MgVSi$_2$O$_6$ in C2/c, No. 15 by r²SCAN+U shifted to the HSE06 gap => refractive index at 589 nm for light polarized at 17° to b 1.70, refractive index n at 32° from [100] (λ = 589 nm) 1.70, n(589 nm) at 49° from c 1.74
MgFe$_3$C in Pm-3m, No. 221, neutral iron vacancy (VFe), 35-atom host supercell by PBEsol => mean radial displacement of the defect's first coordination shell (positive outward) -0.108 Å, maximum atomic displacement in the host lattice 0.201 Å
RbBaBiTeO$_6$ in F-43m, No. 216 by G₀W₀@r²SCAN (with r²SCAN's spin-orbit coupling added) => smallest direct bandgap in single-shot GW (G₀W₀) with spin–orbit effects 4.02 eV, lowest direct bandgap relative to the fundamental bandgap (one-shot GW with spin-orbit interaction) 1.26 eV
RbCaAcCl$_6$ in P-31c, No. 163 by r²SCAN+rVV10 => DOS-weighted average of E − E$_{VBM}$ over occupied Cl 3p states -0.75 eV
CrSnS$_3$ in P2$_1$/m, No. 11 by r²SCAN+rVV10 => stiffness coefficient c$_{11}$ 144 GPa, stiffness coefficient c$_{12}$ 36.3 GPa, stiffness coefficient c$_{13}$ 19.1 GPa, stiffness coefficient c$_{22}$ 134 GPa, stiffness coefficient c$_{23}$ 17.2 GPa, stiffness coefficient c$_{33}$ 42.0 GPa
MnNi$_5$ in Cmmm, No. 65 by r²SCAN+DMFT at 600 K with a fixed double counting, paramagnetic => PM-state E$_{gap}$ (DMFT) 0.0 eV, max. local √⟨m_z²⟩ (DMFT) 3.56 Bohr magnetons, max. long-lived local moment m$_z$ (DMFT, PM phase) 3.35 Bohr magnetons
NbSeSH in R3m, No. 160, superlattice with 1/1 periodicity by mBJ => m$_e$* 0.78 mₑ
NaLaW2O8 in I-4 by r2SCAN => Pugh's ratio B/G 2.33, speed of longitudinal sound waves 4.14 km/s, shear wave velocity 2.17 km/s, mean acoustic wave velocity 2.42 km/s, Debye characteristic temperature 300 K, κ$_{min}$ 0.82 W/m-K
HfAuGa$_2$ in P4/mmm, No. 123 by r2SCAN => ε$_2$^inter(3 eV) 18, ε$_2$^inter(5 eV) 9.7
Ga$_2$Al$_2$As$_3$Sb in C2, No. 5, -2% (001) biaxial strain by GFN1-xTB (tight binding) => wavenumber of the lowest-lying optical phonon at the Brillouin zone centre (negative if imaginary) 35.97 cm⁻¹
RuHBrCl$_6$ in C2, No. 5 by r²SCAN+rVV10 => hole density-of-states effective mass 9.3 mₑ, effective density of states in the valence band at 300 K 7.1e+20 cm⁻³, energy separation to the next valence band of the same spin 0.44 eV
Sr3AgPtO6 in R-3c by r2SCAN => magnetic moment per atom 0.00 Bohr magnetons per atom